DFT results

| Compound | Symmetry | Functional | Spectral position of the reflectivity minimum [nm] | Reflectance at the dip [%] |
|---|---|---|---|---|
| Ca₃Au₄Zn₂In₂ | P3̄m1 | r2SCAN | 480 | 54 |